CsLa₂AgS₄ (Cmcm, orthorhombic) by r2SCAN+rVV10 → energy separation between the two highest valence bands 0.00 eV
Li5H4F (R-3m) by DFT (r2SCAN) → energy separation between the two highest valence bands 0.67 eV
Sr₂SeBr₂ (R-3m, rhombohedral) by r2SCAN+rVV10 → energy separation between the two highest valence bands 0.00 eV
C₁₂H₈N₂O₄S₃ (P2₁2₁2, orthorhombic) by r2SCAN+rVV10 → energy separation between the two highest valence bands 0.00 eV
Ba₃Tm₂O₅F₂ (I4/mmm, tetragonal) by DFT (r2SCAN) → energy separation between the two highest valence bands 0.00 eV
Ba2CeCdS5 (Cmc21) by r2SCAN+rVV10 → energy separation between the two highest valence bands 0.02 eV
K₃TlBe₂F₈ (P-3m1, trigonal) by DFT (r2SCAN) → energy separation between the two highest valence bands 0.87 eV
AgZrO(PO₄) (C2/c, monoclinic) by DFT (r2SCAN) → energy separation between the two highest valence bands 0.00 eV